DFT results

crystal, space group, theory, result
Mo5Nb2, I4/mmm, r²SCAN, cell volume V (Z = 2) 227.4 Å³
CoGa2Ti6, P-62m, MACE-MPA-0 (machine-learned potential), cell volume V (9 atoms) 141.9 Å³
BiO3Ru, Pm-3m, GGA-PBEsol, cell volume V (Z = 1) 60.35 Å³
Hg2SSe, P3m1, GGA-PBEsol, cell volume V 108.6 Å³; number of atoms in the cell 4
CuGeIr2, Fm-3m, r²SCAN, cell volume V 213.3 Å³; number of formula units Z 4
SSe3Zn4, R3m, PW91, cell volume V (hexagonal axes) 554.5 Å³; number of formula units Z 3
GaSn, P-6m2, PET-OMAD-S (machine-learned potential), cell volume V 45.32 Å³; number of formula units Z 1
BaLi2S4Sn, I-42m, r²SCAN+rVV10, cell volume V (Z = 2) 377.0 Å³